Within DFT-r2SCAN, V4InGeC2 (space group P-6m2) is found to have an imaginary part of the interband dielectric function at 3 eV of 17 and an imaginary part of the interband dielectric function at 5 eV of 14.